tetragonal Zn3MnS4 (space group #115)
functional: the RPA on the spins' coupling (on r2SCAN+U's orbitals)
E_AFM − EFM (RPA): -72 meV per magnetic atom
RPA cation–anion–cation exchange constant: -18.1 meV